Simulation summary

| Formula | Symmetry | Functional | Unit-cell volume (8 atoms) [Å³] |
|---|---|---|---|
| CdTe | Cmcm | DFT-PBE | 327.4 |